CuZn$_2$AlSe$_4$ in I$\bar{4}$2m, no. 121, electrons by HSE06 + spin-orbit coupling -> S at carrier concentration 1e+18 cm⁻³ and T = 300 K -252 μV K⁻¹, S at carrier concentration 1e+19 cm⁻³ and T = 300 K -92 μV K⁻¹, S at carrier concentration 1e+20 cm⁻³ and T = 300 K -24 μV K⁻¹
TiTa$_2$B$_2$ in P4/mbm, no. 127 by r2SCAN -> reflectivity (450 nm) 49 %, reflectivity (550 nm) 52 %, reflectivity (633 nm) 51 %, reflectivity (650 nm) 50 %
Sc$_3$Ir$_2$PdSn$_3$ in P$\bar{6}$2m, no. 189 by r2SCAN -> color coordinate L* 74, a* 1, CIELAB b* 0.00, chroma (C*$_{ab}$) 1
Ta$_3$Al$_2$C in P4$_1$32, no. 213 by r2SCAN -> Drude plasma energy 2.2 eV, v$_F$,rms 0.31 ×10⁶ m/s, ħω_ln 20 meV, α²F(ω)/ω-weighted RMS phonon energy 29 meV, Eliashberg function moment 2∫ω α²F(ω) dω 250 meV², energy below which phonons contribute 50% of the EPC constant λ 18 meV
BaIrSn in P2$_1$/c, no. 14 by r2SCAN -> ω$_p$ 1.90 eV, rms band velocity at the Fermi level 2.88 ×10⁵ m/s, λ × ρ$_0$ 42.0 ×10⁻¹⁶ Ω m², lowest plasma frequency ω$_p$ 1.52 eV, maximum plasma energy ħω_p 2.22 eV, resistivity–mean free path product along the best axis 32.3 ×10⁻¹⁶ Ω m²
CuAlO(AsO$_4$) in P2$_1$/c, no. 14, at a temperature of 600 K by r2SCAN -> frequency ω at which the normalized cumulative κ$_L$ reaches 50% 54 cm-1, frequency ω at which the normalized cumulative κ$_L$ reaches 90% 200 cm-1
HgBr$_3$ in C2, no. 5 by HSE06 (remark: doubtful: it relaxed to a cell whose proportions differ from the given one's by over 8%) -> enthalpy of formation -0.5 eV/atom
CaNiAl4Ge2 in R-3m, on the lattice of CaAuAl4Ge2 by PBEsol -> near-Fermi-level density of states (DOS, window half-width ≈ 0.2 eV) 0.395 states/eV per atom
K$_3$BaCu$_7$S$_6$ in C2/m, no. 12 by r2SCAN -> elastic modulus c$_{46}$ 7.6 GPa
CaPd$_2$Ga$_3$ in P6/mmm, no. 191 by r2SCAN -> palladium electric field gradient (V$_{zz}$) 4.56 ×10²¹ V/m², asymmetry parameter η of the Pd EFG tensor 0.69, unsigned quadrupole coupling constant (QCC) of Pd 72.8 MHz, position of the highest-frequency peak in the palladium NQR spectrum 20.3 MHz
MoN$_2$ (molybdenum dinitride) in P$\bar{6}$m2, no. 187, -3% (0001) biaxial strain by PET-MAD-S 1.6 (machine-learned potential) -> strain-induced change in total energy 44.40 meV/atom, direction-averaged in-plane stress σ$_{ip}$ (positive for tension) -26.86 GPa
beta-silver vanadium trioxide in Cm, no. 8, H$_{\mathrm{i}}$ center by r2SCAN with HSE06 band edges -> zero-phonon transition energy for hole capture by the q = 0 defect 1.64 eV, d$_{FC}$ (hole capture, initial charge state 0) 0.56 eV, avg. phonon energy (h⁺ capture at q = 0) 73 meV, lower bound on the electron–phonon coupling strength (Huang–Rhys S) for hole capture at defect charge 0 7.7, classical hole capture barrier from the configuration coordinate diagram (initial charge 0) 0.52 eV, vertical emission energy for radiative hole capture by the 0 state 1.08 eV